Compound & Symmetry & Case & Functional & Result \\
\hline
Mg$_2$P$_2$Se$_6$ & No. 12 & at 300 K & r²SCAN+rVV10 & cubic anharmonic force as a percentage of the harmonic force at classical thermal displacements 16; percent of heat-carrying phonon scattering due to four-phonon processes 9; percent of lattice heat conduction due to interband phonon tunneling 3 \\
gallium tantalate & No. 33 & at 300 K & r²SCAN & cubic anharmonic force as a percentage of the harmonic force at classical thermal displacements 14; percent of heat-carrying phonon scattering due to four-phonon processes 6; percent of lattice heat conduction due to interband phonon tunneling 14 \\
Bi$_2$BrO$_4$Sm & No. 123 & at 600 K & r²SCAN & cubic anharmonic force as a percentage of the harmonic force at classical thermal displacements 22; percent of heat-carrying phonon scattering due to four-phonon processes 19; percent of lattice heat conduction due to interband phonon tunneling 10 \\
Cs3AuSi4 & Pmmn & at 300 K & r²SCAN & cubic anharmonic force as a percentage of the harmonic force at classical thermal displacements 22; percent of heat-carrying phonon scattering due to four-phonon processes 17; percent of lattice heat conduction due to interband phonon tunneling 12 \\
K$_2$MnO$_{11}$U$_3$ & No. 167 & at 600 K & r²SCAN+U & cubic anharmonic force as a percentage of the harmonic force at classical thermal displacements 20; percent of heat-carrying phonon scattering due to four-phonon processes 16; percent of lattice heat conduction due to interband phonon tunneling 39 \\
CuLaTe$_2$ & No. 10 & at 300 K & r²SCAN+rVV10 & cubic anharmonic force as a percentage of the harmonic force at classical thermal displacements 22; percent of heat-carrying phonon scattering due to four-phonon processes 9; percent of lattice heat conduction due to interband phonon tunneling 4 \\
Cr$_2$O$_6$Pd & No. 58 & at 600 K & r²SCAN+U & cubic anharmonic force as a percentage of the harmonic force at classical thermal displacements 18; percent of heat-carrying phonon scattering due to four-phonon processes 4; percent of lattice heat conduction due to interband phonon tunneling 4 \\
Cu$_2$NpS$_4$Tl$_2$ & No. 12 & at 300 K & r²SCAN & cubic anharmonic force as a percentage of the harmonic force at classical thermal displacements 23; percent of heat-carrying phonon scattering due to four-phonon processes 26; percent of lattice heat conduction due to interband phonon tunneling 19 \\
CuS$_7$SiY$_3$ & No. 173 & at 300 K & r²SCAN & cubic anharmonic force as a percentage of the harmonic force at classical thermal displacements 16; percent of heat-carrying phonon scattering due to four-phonon processes 6; percent of lattice heat conduction due to interband phonon tunneling 10 \\
CsGdCdSe3 & Cmcm & at 300 K & r²SCAN+rVV10 & cubic anharmonic force as a percentage of the harmonic force at classical thermal displacements 21; percent of heat-carrying phonon scattering due to four-phonon processes 16; percent of lattice heat conduction due to interband phonon tunneling 6 \\
ZnScInS4 & Imma & at 600 K & r²SCAN & cubic anharmonic force as a percentage of the harmonic force at classical thermal displacements 28; percent of heat-carrying phonon scattering due to four-phonon processes 14; percent of lattice heat conduction due to interband phonon tunneling 14 \\
Fe2(HPO3)3 & P63/m & at 600 K & r²SCAN+U & cubic anharmonic force as a percentage of the harmonic force at classical thermal displacements 21 \\